First-principles data

compound	space group	method	result
monoclinic Ba2P2S6	P2_1/c	r2SCAN+rVV10	average second-order on-site IFC of Ba atoms 64 N/m; average second-order on-site IFC of P atoms 395 N/m; average second-order on-site IFC of S atoms 145 N/m
monoclinic CaNiGe2O6	C2/c	r2SCAN+U	average second-order on-site IFC of Ca atoms 123 N/m; average second-order on-site IFC of Ni atoms 188 N/m; average second-order on-site IFC of Ge atoms 580 N/m; average second-order on-site IFC of O atoms 259 N/m
monoclinic Li2CuP2O7	C2/c	r²SCAN	average second-order on-site IFC of Li atoms 80 N/m; average second-order on-site IFC of Cu atoms 238 N/m; average second-order on-site IFC of P atoms 1025 N/m; average second-order on-site IFC of O atoms 371 N/m
AgHfO(PO4)	C2/c	r²SCAN	average second-order on-site IFC of Ag atoms 71 N/m; average second-order on-site IFC of Hf atoms 352 N/m; average second-order on-site IFC of P atoms 965 N/m; average second-order on-site IFC of O atoms 308 N/m
cubic CrSbS	P2_13	r²SCAN	average second-order on-site IFC of Cr atoms 153 N/m; average second-order on-site IFC of Sb atoms 142 N/m; average second-order on-site IFC of S atoms 128 N/m
hexagonal LiBrO4·3H2O	P6_3mc	r2SCAN+rVV10	average second-order on-site IFC of Li atoms 60 N/m; average second-order on-site IFC of H atoms 284 N/m; average second-order on-site IFC of Br atoms 1023 N/m; average second-order on-site IFC of O atoms 396 N/m
tetragonal Cs2AgAuCl6	I4/mmm	r2SCAN+rVV10	average second-order on-site IFC of Cs atoms 21 N/m; average second-order on-site IFC of Ag atoms 98 N/m; average second-order on-site IFC of Au atoms 247 N/m; average second-order on-site IFC of Cl atoms 67 N/m
rhombohedral Na3Co(NO2)6	R-3	r2SCAN+U	average second-order on-site IFC of Na atoms 48 N/m; average second-order on-site IFC of Co atoms 440 N/m; average second-order on-site IFC of N atoms 779 N/m; average second-order on-site IFC of O atoms 400 N/m
SrTe3O8	P42/m	r²SCAN	average second-order on-site IFC of Sr atoms 104 N/m; average second-order on-site IFC of Te atoms 462 N/m; average second-order on-site IFC of O atoms 206 N/m
Ca2FeSbO6	P21/c	r2SCAN+U	average second-order on-site IFC of Ca atoms 128 N/m; average second-order on-site IFC of Fe atoms 227 N/m; average second-order on-site IFC of Sb atoms 590 N/m; average second-order on-site IFC of O atoms 194 N/m
tetragonal LaPaN2Te	I4mm	r²SCAN	average second-order on-site IFC of La atoms 191 N/m; average second-order on-site IFC of Pa atoms 297 N/m; average second-order on-site IFC of N atoms 179 N/m; average second-order on-site IFC of Te atoms 57 N/m
orthorhombic NbNiGe	Pnma	r²SCAN	average second-order on-site IFC of Nb atoms 180 N/m; average second-order on-site IFC of Ni atoms 148 N/m; average second-order on-site IFC of Ge atoms 222 N/m
chalcopyrite AgGaSe2	-	r²SCAN	average second-order on-site IFC of Ag atoms 47 N/m; average second-order on-site IFC of Ga atoms 148 N/m; average second-order on-site IFC of Se atoms 130 N/m
trigonal BaSr2Te3	P-3m1	r2SCAN+rVV10	average second-order on-site IFC of Ba atoms 65 N/m; average second-order on-site IFC of Sr atoms 61 N/m; average second-order on-site IFC of Te atoms 62 N/m
tetragonal Cu2MnInS4	I-42m	r²SCAN	average second-order on-site IFC of Cu atoms 75 N/m; average second-order on-site IFC of Mn atoms 129 N/m; average second-order on-site IFC of In atoms 146 N/m; average second-order on-site IFC of S atoms 137 N/m
2H-WSe2	P6_3/mmc	r2SCAN+rVV10	average second-order on-site IFC of W atoms 370 N/m; average second-order on-site IFC of Se atoms 206 N/m
tetragonal InGeWO6	P4_2nm	r2SCAN+U	average second-order on-site IFC of In atoms 301 N/m; average second-order on-site IFC of Ge atoms 358 N/m; average second-order on-site IFC of W atoms 543 N/m; average second-order on-site IFC of O atoms 250 N/m
monoclinic SrVHTeO6	P2_1/c	r²SCAN	average second-order on-site IFC of Sr atoms 101 N/m; average second-order on-site IFC of V atoms 811 N/m; average second-order on-site IFC of H atoms 223 N/m; average second-order on-site IFC of Te atoms 434 N/m; average second-order on-site IFC of O atoms 252 N/m
LiGeTaO5	P21/c	r²SCAN	average second-order on-site IFC of Li atoms 58 N/m; average second-order on-site IFC of Ge atoms 590 N/m; average second-order on-site IFC of Ta atoms 530 N/m; average second-order on-site IFC of O atoms 267 N/m
orthorhombic Ca3AlN3	Cmce	r²SCAN	average second-order on-site IFC of Ca atoms 127 N/m; average second-order on-site IFC of Al atoms 331 N/m; average second-order on-site IFC of N atoms 170 N/m
Zn2GeTe4	I-42m	r2SCAN+rVV10	average second-order on-site IFC of Zn atoms 87 N/m; average second-order on-site IFC of Ge atoms 162 N/m; average second-order on-site IFC of Te atoms 110 N/m
orthorhombic YAlTiO5	Pbam	r²SCAN	average second-order on-site IFC of Y atoms 210 N/m; average second-order on-site IFC of Al atoms 320 N/m; average second-order on-site IFC of Ti atoms 482 N/m; average second-order on-site IFC of O atoms 237 N/m
La2ZnRhO6	P21/c	r²SCAN	average second-order on-site IFC of La atoms 155 N/m; average second-order on-site IFC of Zn atoms 138 N/m; average second-order on-site IFC of Rh atoms 514 N/m; average second-order on-site IFC of O atoms 152 N/m
anorpiment (As2S3)	P-1	r2SCAN+rVV10	average second-order on-site IFC of As atoms 183 N/m; average second-order on-site IFC of S atoms 133 N/m